First-principles data

tetragonal LiLa2AuO2Se2 [P-4m2] was studied in LDA, where its unit cell volume (Z = 1) equals 144.9 Å³.
orthorhombic CrPdGe [Pnma] was studied in PBE, where its unit cell volume (12 atoms) equals 185.8 Å³.
Within r2SCAN+rVV10, BiPtSe [P213] is found to have a unit cell volume of 271.2 Å³ and a number of atoms in the cell of 12.
Within r2SCAN, Mn4PtGa3 [P4/mmm] is found to have a unit cell volume (8 atoms) of 115.4 Å³ and a volume per atom of 14.42 Å³.
Within rev-vdW-DF2, hexagonal SnCdSe2 [P63mc] is found to have a unit cell volume of 256.9 Å³ and a number of atoms in the cell of 8.
Within rev-vdW-DF2, monoclinic ZrPt2SSe5 [Cm] is found to have a unit cell volume of 399.6 Å³, a number of formula units Z of 2 and a volume per atom of 22.20 Å³.
Within PBE, orthorhombic BC2O [P2221] is found to have a unit cell volume of 58.17 Å³, a number of formula units Z of 2 and a volume per atom of 7.271 Å³.
trigonal Nb4Ga2BC [P-31m] was studied in BEEF-vdW, where its unit cell volume equals 358.8 Å³ and its number of atoms in the cell equals 24.